DFT results

Calculations on CdZn3Se2STe (space group Cm) with vdW-DF3-opt1 yield a unit cell volume (16 atoms) of 390.8 Å³.
With PBEsol+D3(BJ), we obtain for orthorhombic Cs1 Na2 P1 (space group Pmmn) a unit cell volume (Z = 2) of 231.1 Å³ and a volume per atom of 28.88 Å³.